crystal & symmetry & functional & result \\
\hline
CuSbI & P-3m1 & r2SCAN+D4 & unit cell volume (6 atoms) 180.3 Å³ \\
Fe3Ni4 & I4/mmm & r2SCAN & unit cell volume 156.7 Å³; number of formula units Z 2 \\
Pb$_2$BiTaO$_6$ & Amm2, #38 & MACE-MPA-0 (machine-learned potential) & unit cell volume 351.4 Å³; number of atoms in the cell 20 \\
Y$_4$SbAs$_2$P & P2/m, #10 & r2SCAN+rVV10 & unit cell volume 202.0 Å³; number of formula units Z 1; volume per atom 25.25 Å³ \\
AlB2-type WB$_2$ & - & MACE-MPA-0 (machine-learned potential) & unit cell volume (3 atoms) 26.26 Å³ \\
TaHf$_2$C$_3$ & Immm, #71 & PBE & unit cell volume (Z = 2) 145.2 Å³ \\
LaPt2PdSi2 & P-3m1 & PBEsol & unit cell volume 106.0 Å³; number of atoms in the cell 6 \\
TiMo & Pm-3m & EAM (force field) & unit cell volume (2 atoms) 32.75 Å³ \\
MgZn3S4 & Pm & r2SCAN & unit cell volume 162.4 Å³; number of atoms in the cell 8 \\
Rh$_2$SiGe & Pmc2$_1$, #26 & PBEsol & unit cell volume 113.1 Å³; number of formula units Z 2 \\
HfTa3Si2 & Fmm2 & HSE06 & unit cell volume 397.1 Å³; number of formula units Z 4 \\
Y2SnGe & Pm & LDA & unit cell volume 94.33 Å³; number of formula units Z 1 \\
CsRbSr$_2$P$_2$ & P4mm, #99 & PET-MAD-S 1.6 (machine-learned potential) & unit cell volume (6 atoms) 229.2 Å³ \\
TlYHgS$_3$ & Cmcm, #63 & r2SCAN+rVV10 & unit cell volume (Z = 4) 624.0 Å³ \\
InGa$_2$PSb$_2$ & Imm2, #44 & PBEsol & unit cell volume (Z = 2) 328.9 Å³ \\
Cs$_2$CaMgBi$_2$ & P$\bar{4}$m2, #115 & PET-MAD-S 1.6 (machine-learned potential) & unit cell volume (Z = 1) 253.2 Å³; volume per atom 42.20 Å³ \\